Calculated properties

When NiC₂N₄H₂ (Pnnm, No. 58) (at T = 300 K) is calculated with r2SCAN, the cubic forces at classical thermal displacements percent of harmonic is 16.

When CsRbCaClI₃ (Imm2, No. 44) is calculated with PET-MAD-S 1.6 (machine-learned potential), the volume is 45.2 Å³ per atom.

When BaTe2 (C2/m) is calculated with HSE06, the calculated least direct gap is 0.73 eV, the calculated band gap with spin-orbit coupling is 0.62 eV and the calculated least direct gap with spin-orbit coupling is 0.69 eV.

When a random alloy of Er₀.₇₅Gd₀.₂₅PdSi (Pmmn, No. 59) is calculated with r2SCAN, the mean sizes of spin moments in atomic spheres without the 4f moments of Er (Gd) is 7.06 μB.

We ran r2SCAN on ZrPtCuIn (F4̄3m, No. 216) and found that its absorption of a small sphere in water (400 to 700 nm) is 13 μm²/μm³ and its absorption of a small sphere in water (700 to 1350 nm) is 3.4 μm²/μm³.

When Hf₂Ti₃In₂ (C2/m, No. 12) is calculated with r2SCAN, the elastic constant (C44) is 65.8 GPa, the elastic constant (C55) is 50.6 GPa, the elastic constant (C66) is 72.6 GPa, the elastic constant (C15) is 15.8 GPa, the elastic constant (C25) is -8.8 GPa and the elastic constant (C35) is -16.9 GPa.

When La₄NS₃Cl₃ (P6₃mc, No. 186) is calculated with r2SCAN, the nearest neighbours (La–N) is 2.31 Å, the nearest neighbours (La–S) is 2.88 Å and the nearest neighbours (La–Cl) is 2.98 Å.

When TiSn₂S₄Se₂ (P3̄m1, No. 164) is calculated with vdW-DF3-opt1, the volume is 22.4 Å³ per atom.

We ran r2SCAN+rVV10 with HSE06 band edges on a S-on-Sb antisite defect (SSb) in chalcostibite CuSbS₂ (at the allowed chemical potentials that minimize its formation energy) and found that its formation energy with Fermi level in mid gap is 2.18 eV.

We ran r2SCAN on Hf3V8Sn (P3m1) and found that its net magnetic moment is 0.00 μB per atom.

We ran r2SCAN on NbMn₂Pt₉ (P4/mmm, No. 123) and found that its states at the Fermi level per eV per atom of its element (Nb 4d) is 0.55, its states at the Fermi level per eV per atom of its element (Mn 3d) is 0.21 and its states at the Fermi level per eV per atom of its element (Pt 5d) is 0.73.

We ran r2SCAN+rVV10 with HSE06 band edges on Rb₂Hg₃S₄ (Ibam, No. 72) and found that its n type limit below conduction band is 0.58 eV.

We ran r2SCAN on a (111) film of Cs₂MnBr₆ (~12 Å thick, indexed on the ordered crystal's axes, outermost Cs replaced by Tl) and found that its calculated band gap is 0.77 eV.

When a sheet of ordered Zr₀.₇₅Ti₀.₂₅S₂ (R3̄m, No. 166) (3 layers thick) is calculated with MACE-MPA-0+D3(BJ) (machine-learned potential), the cleavage energy is 0.37 J/m².

When Cu₃Hf₃S₈ (R3̄m, No. 166) is calculated with r2SCAN+rVV10, the net magnetic moment is 0.00 μB per atom.

When InTiTaO6 (P-31c) is calculated with r2SCAN, the electron mass (in the ab plane) is 1.1 m_e and the electron mass (along c) is 1.2 m_e.